Computed values

According to r2SCAN+rVV10, AgAlSnSe4 [I-4] has an average second-order on-site IFC of Ag atoms of 51 N/m, an average second-order on-site IFC of Al atoms of 167 N/m, an average second-order on-site IFC of Sn atoms of 194 N/m and an average second-order on-site IFC of Se atoms of 124 N/m.
At the r2SCAN, from the Fermi surface level, In$_4$SbS$_8$ [Cm] shows a ⟨ω$_p$⟩ of 0.81 eV.
According to r2SCAN+rVV10, Se (selenium) [C2/m] has a C$_{44}$ of 42.3 GPa, a C$_{55}$ of 21.2 GPa, a C$_{66}$ of 10.7 GPa, a C$_{15}$ of 3.1 GPa, a C$_{25}$ of -15.8 GPa and a C$_{35}$ of -10.0 GPa.
At the DFT-r2SCAN level, 3R-calcium disilicide [R$\bar{3}$m] shows an average Bader volume of Ca of 14.8 Å³ and an average Bader volume of Si of 26.2 Å³.
At the DFT-r2SCAN level, Zr$_2$MnZn intermetallic [P4/mmm] shows a worst-axis resistivity scaling figure of merit ρ$_0$ × λ of 14.8 ×10⁻¹⁶ Ω m² and a spin polarization of the current of 0.0 %.
At the DFT-PBEsol level, CoNi2Si6 [Immm] shows a square-wire resistivity ρ (w = 8 nm, T = 300 K) of 25.8 μΩ-cm.
At the DFT-r2SCAN level, MoRu3 [P-6m2] shows a C$_{11}$ of 511 GPa, a C$_{12}$ of 228 GPa, a C$_{13}$ of 192 GPa, a C$_{33}$ of 589 GPa and a C$_{44}$ of 143 GPa.
At the DFT-r2SCAN level, hexagonal epsilon-niobium nitride shows a per-atom electron population of the occupied Nb(4d) states of 3.5, a normalized first moment of the occupied Nb 4d projected density of states about E$_F$ of -3.82 eV, a per-atom electron population of the occupied N(2p) states of 4.1 and a normalized first moment of the occupied N 2p projected density of states about E$_F$ of -5.48 eV.
At the r2SCAN+rVV10 level, PdInBi intermetallic [Cmcm] shows a partial DOS of Pd 4d states at E$_F$ per eV and Pd atom of 0.20, a partial DOS of In 5s states at E$_F$ per eV and In atom of 0.061, a partial DOS of In 5p states at E$_F$ per eV and In atom of 0.27, a partial DOS of Bi 6s states at E$_F$ per eV and Bi atom of 0.025 and a partial DOS of Bi 6p states at E$_F$ per eV and Bi atom of 0.53.
According to r2SCAN with HSE06 band edges, a Mg-site vacancy in magnesium gallium oxide MgGa$_4$O$_7$ [C2/c] (in the growth regime where the defect forms most readily) (remark: further charges may be stable) has a midgap formation energy of 4.50 eV.
At the r2SCAN+SOC level, ReAgO$_2$F$_4$ [P$\bar{4}$2$_1$m] shows a SOC-corrected r2SCAN band gap of 1.81 eV.
At the DFT-r2SCAN level, YbAu [Pnma] shows a density of electronic states at ε$_F$ of 0.79 per eV per atom.
At the DFT-PBEsol level, Ba1 K2 O4 Pt1 [I-4m2, tetragonal] shows a V/N of 17.0 Å³ per atom.
At the r2SCAN+U level, MnNi$_2$GeO$_6$ [P$\bar{1}$] shows a largest local moment of 2.85 Bohr magnetons, a volume magnetization μ$_{0M}$ of 0.00 T and a min(E$_{non}$-FM) − E$_{FM}$ of -5 meV per magnetic atom.
At the DFT-r2SCAN level, SnCO$_3$ (tin(II) carbonate) [Pnma] shows a ⟨q$_{Bader}$⟩(Sn) of 1.51 e, a ⟨q$_{Bader}$⟩(C) of 2.34 e and a ⟨q$_{Bader}$⟩(O) of -1.28 e.
According to a learned potential, a-Si$_{0.91}$Mg$_{0.09}$O$_{1.486}$N$_{0.283}$ has a ρ of 2.441 g/cm³, a number density (ρ$_N$) of 73.371 atoms/nm³ and a mean cation coordination number of 4.045.
According to DFT-r2SCAN, SnCdAg$_2$Se$_2$S$_2$ [Fmm2] has a r2SCAN band gap without spin-orbit coupling of 0.34 eV.
At the DFT-r2SCAN level, a (100)-oriented surface of scandium iron silicide ScFe$_4$Si$_2$ [Pnnm] shows a work function of 3.74 eV.
According to r2SCAN+rVV10, the yttrium gallium telluride Y$_4$GaTe$_3$ [P2/c] has a bare plasma frequency ω$_{pl}$ of 3.02 eV, a square root of the mean-square Fermi velocity of 5.91 ×10⁵ m/s, a ρ$_{0λ}$ product of 32.3 ×10⁻¹⁶ Ω m², a minimum plasma frequency of 2.85 eV, an ω$_p$,max of 3.19 eV and a ρ$_{0λ}$ along the best axis of 29.6 ×10⁻¹⁶ Ω m².
At the WC level, ScPtNiSn [F-43m] shows a density of states N(E) averaged over approximately E$_F$ ± 0.2 eV of 0.584 states/eV per atom and an average Fermi velocity of 4.575 10⁵ m/s.
At the r2SCAN shifted to the HSE06 gap level, Tl2Se2O5 [P1] shows a principal refractive index at 589 nm (21° from a) of 1.95, a n(589 nm) at 51° from c of 1.98 and a principal refractive index at 589 nm (34° from b) of 2.07.
At the r2SCAN+rVV10 level, a Hf(0001) (P6$_3$/mmc)/BaS(100) (Fm$\bar{3}$m) junction, coincidence cell 2 (remark: this method failed a lab check: work of separation) shows a W$_{sep}$ of 1.11 J m-2.
At the DFT-HSE06 level, SnTa2O6 [C2/m] shows a theoretical bandgap of 3.25 eV.
At the DFT-HSE06 level, Cs$_4$As$_2$O$_5$ [Cm] shows a theoretical E$_g$^dir of 3.88 eV and a theoretical band gap including spin-orbit coupling of 3.88 eV.